First-principles data

We ran r2SCAN on LiAl2SiB6O13(OH)3 in Cm and found that its shear modulus is 159 GPa and its Young's modulus is 384 GPa. When LaGe in Cmcm is calculated with r2SCAN, the bulk modulus is 65 GPa. When Zn2CuGaSe4 in Amm2 is calculated with r2SCAN, the energy relative to the I-42m order is 45.52 meV/atom. We ran r2SCAN on LaMg2InSi in I4mm and found that its log moment slope with log volume is 6.34 and its hydrostatic bulk modulus is 58.5 GPa. When La5InAl2 in I4/mcm is calculated with r2SCAN, the field gradient's asymmetry (In) is 0.00. We ran r2SCAN on Mg2Pd3Zn4 in C2/m and found that its elastic constant (C11) is 168 GPa, its elastic constant (C12) is 87.4 GPa, its elastic constant (C13) is 77.4 GPa, its elastic constant (C22) is 138 GPa, its elastic constant (C23) is 104 GPa and its elastic constant (C33) is 158 GPa. We ran r2SCAN+rVV10 with HSE06 band edges on Li on Cd's site in zinc-blende CdTe in F-43m (in the growth that favours it most) and found that its formation energy with Fermi level at valence band top (charge +1) is 1.30 eV, its formation energy with Fermi level at valence band top (charge 0) is 0.90 eV and its formation energy with Fermi level at valence band top (charge -1) is 0.98 eV. When Y5Te2 in C2/c is calculated with r2SCAN+rVV10, the nearest neighbours (Y–Te) is 3.03 Å. When Sr4SeS3(201) in C2/m (a half layer of Se termination above Sr, from the bulk band edges) is calculated with HSE06, the surface electron affinity is 2.3 eV. When monoclinic PdSe2 is calculated with r2SCAN + SOC (remark: The undoped crystal's own electrons and holes change the coefficient by 10 μV/K or more up to 10¹⁹ per cm³ at 300 K, up to 10²⁰ at 600 K and up to 10²¹ at 900 K, and the second set's often at heavier doping and lower temperature too. Those values, of which some even have their sign reversed, hang on the gap, and on giving electrons and holes the same relaxation time. r2SCAN usually makes a gap too narrow. HSE06 gives these bands a gap of 0.71 eV), the undoped conductivity over relaxation time (best conducting, 300 K) is 0.85 ×10¹⁸ per Ω m s, the undoped conductivity over relaxation time (best conducting, 600 K) is 9.4 ×10¹⁸ per Ω m s, the undoped conductivity over relaxation time (best conducting, 900 K) is 25 ×10¹⁸ per Ω m s, the undoped conductivity over relaxation time (second, 300 K) is 0.42 ×10¹⁸ per Ω m s, the undoped conductivity over relaxation time (second, 600 K) is 4.9 ×10¹⁸ per Ω m s and the undoped conductivity over relaxation time (second, 900 K) is 14 ×10¹⁸ per Ω m s. We ran r2SCAN on In3O2F5 in Pnma and found that its mean phonon frequency (In) is 173 cm-1, its mean phonon frequency (O) is 462 cm-1 and its mean phonon frequency (F) is 293 cm-1. When Tb2Mo3Si4 in P21/c is calculated with r2SCAN, the absorption of a small sphere in water (400 to 700 nm) is 12 μm²/μm³ and the absorption of a small sphere in water (700 to 1350 nm) is 5.0 μm²/μm³. We ran r2SCAN on NH4KI2 in I41/amd and found that its hole mass (in the ab plane) is 2.6 m_e and its hole mass (along c) is 2.9 m_e. We ran r2SCAN+U on Be3Mn4Si3O12Te in P-43n and found that its shear modulus is 45.8 GPa, its Young's modulus is 122 GPa, its Poisson ratio is 0.33, its density is 3.60 g/cm³, its hydrostatic bulk modulus is 120 GPa and its universal anisotropy index is 0.23. When mobile electrons in AsSeS in P21 is calculated with HSE06 + SOC, the Seebeck coefficient at 300 K (doping 1e+18 per cm³) is -574 μV/K, the Seebeck coefficient at 300 K (doping 1e+19 per cm³) is -377 μV/K, the Seebeck coefficient at 300 K (doping 1e+20 per cm³) is -192 μV/K and the Seebeck coefficient at 300 K (doping 1e+21 per cm³) is -57 μV/K. When Ta12MoO33 in C2 is calculated with r2SCAN, the shear modulus is 79.4 GPa, the Young's modulus is 209 GPa, the Poisson ratio is 0.32, the density is 7.31 g/cm³, the hydrostatic bulk modulus is 189 GPa and the universal anisotropy index is 1.3. When SbOBr3 in C2/m is calculated with HSE06+D3(BJ), the calculated smallest direct gap is 1.594 eV. We ran r2SCAN shifted to the HSE06 gap on LiMnNpO6 in P42nm and found that its calculated onset above band gap is 0.26 eV, its onset of direct absorption at 10 per μm is 3.20 eV, its direct absorption at 589 nm is 0.00 per μm and its efficiency of an ideal solar cell 0.5 μm thick by direct absorption is 8.5 %. We ran r2SCAN on Cs2AuH5 in I4mm and found that its vibrational free energy (50 K) is 117 meV/atom, its vibrational free energy (100 K) is 112 meV/atom, its vibrational free energy (200 K) is 94 meV/atom, its vibrational free energy (298 K) is 70 meV/atom, its vibrational free energy (600 K) is -32 meV/atom and its vibrational free energy (1000 K) is -214 meV/atom. We ran r2SCAN on SrGaH4I in C2/m and found that its energy above hull is 40 meV/atom, its cohesive energy is 2.74 eV/atom, its density is 3.65 g/cm³ and its formation energy with spin-orbit coupling is -0.560 eV/atom. When Ge5Si5C2 in Cm (+0.8% uniaxial strain along [010]) is calculated with PBEsol, the volume is 18 Å³ per atom. When Gd3AuO6 in P-1 is calculated with r2SCAN, the nearest neighbours (Au–O) is 2.00 Å and the nearest neighbours (Gd–O) is 2.24 Å. When P63/mmc Zr(10-11) on I41/amd ZrSiO4(100) is calculated with r2SCAN+rVV10, the shortest distance across is 2.27 Å and the interface dipole is -0.0826 eV. We ran r2SCAN+rVV10 with HSE06 band edges on F_As in ZB InAs (defect formation energy minimized over growth conditions) (remark: further charges may be stable) and found that its formation energy with Fermi level at valence band top (charge +2) is 0.88 eV and its formation energy with Fermi level at valence band top (charge 0) is 1.47 eV. We ran HSEsol on Ta3Cr2 in I4/mmm and found that its volume is 15 Å³ per atom. When Ge7Si in P-43m is calculated with r2SCAN+rVV10, the formation energy is 0.0 eV per atom. We ran PBEsol+D3 on a neutral Hg vacancy (site 4 of 7) in Hg7ZnSe3Te5 in Cm (48-atom cell) and found that its calculated gap between filled and empty levels is 0.000 eV. When Y6CuAg5 in Immm is calculated with r2SCAN, the elastic constant (C44) is 33.9 GPa, the elastic constant (C55) is 25.6 GPa and the elastic constant (C66) is 33.9 GPa. When Rh3Zn2 in P4/mmm is calculated with r2SCAN, the states at the Fermi level per eV per atom of its element (Rh 4d) is 0.91 and the states at the Fermi level per eV per atom of its element (Zn 3d) is 0.020. We ran r2SCAN on Mg3HfPt12 in P4/mmm and found that its field gradient's asymmetry (Hf) is 0.00. When SrLaMnTaO6 in Pc is calculated with r2SCAN+U, the magnetic moment is 0.0 μB per atom. When GdPt5Al2 in I4/mmm is calculated with PET-OMat-S (machine-learned potential), the volume is 16 Å³ per atom.